First-principles data

Task: estimate the r2SCAN with spin–orbit coupling result for electrons in Hg3TeS2 (Cc) (remark: The undoped crystal's own electrons and holes change the coefficient by 10 μV/K or more up to 10¹⁸ per cm³ at 300 K, up to 10¹⁹ at 600 K and up to 10¹⁹ at 900 K, and the second set's often at heavier doping and lower temperature too. Those values hang on the gap, and on giving electrons and holes the same relaxation time. r2SCAN usually makes a gap too narrow).
Answer: thermopower at 900 K for a doping level of 1e+18 cm⁻³ -55 uV/K, thermopower at 900 K for a doping level of 1e+19 cm⁻³ -72 uV/K and thermopower at 900 K for a doping level of 1e+20 cm⁻³ -63 uV/K

Q: What does AM05 give for a silver-for-rhodium substitution in ScRh2Si2 (I4/mmm, No. 139) (1 in 10)?
A: The DOS within ~0.4 eV of EF is 0.481 states/eV per atom.

Q: What does vdW-DF-cx give for Ba2YInSe5 (Cmc21, No. 36)?
A: The ΔEf is -1.70 eV atom⁻¹.

Task: estimate the HSE06 hybrid DFT result for an aluminum-for-titanium substitution in Ba2TiS4 (Pnma, No. 62).
Answer: (+1/−1) transition level above the valence band 0.90 eV and (+1/−1) transition level below the conduction band 2.06 eV

Q: What does TASK give for Ga2SSe2 (I41md, No. 109)?
A: The harmonic average of the effective mass of holes over crystal directions is 0.504 m_e.

Q: What does r2SCAN meta-GGA give for Ba6AgAu2N (R3, No. 146)?
A: The compression modulus is 23 GPa.

Q: What does rVV10 give for In4Se3S (R3m, No. 160) (+2% biaxial strain in the (0001) plane)?
A: The lowest Γ-point phonon frequency excluding acoustic modes (imaginary reported as negative) is 20.77 cm^-1.

Q: What does HSE06 hybrid DFT give for Cs2RbAsF6 (Fm-3m, No. 225)?
A: The lowest Γ-point phonon frequency excluding acoustic modes (imaginary reported as negative) is -76.75 cm^-1.